crystal, space group, case, functional, result
palladium diselenide (PdSe₂), "P2₁/c, No. 14", -, r2SCAN+rVV10 shifted to the HSE06 gap, refractive index at long wavelengths 3.56; electronic permittivity 12.7; refractive index at 589 nm 4.69; birefringence at long wavelengths 0.804; birefringence at 589 nm 1.364; onset of direct absorption at 1 per μm 1.47 eV
TaSiN₃, "Pc, No. 7", -, r2SCAN meta-GGA, density 7.09 g/cm³; energy above competing phases 53 meV/atom; cohesive energy 6.62 eV/atom
MgRhIrZn, F-43m, -, r2SCAN meta-GGA, plasma frequency 7.33 eV; rms Fermi velocity 7.30 ×10⁵ m/s; resistivity times mean free path 7.12 ×10⁻¹⁶ Ω m²
C15 ZrCr₂, -, (111) in-plane biaxial strain of +3%, LAK, density of states within about 0.2 eV of the Fermi level 0.581 states/eV per atom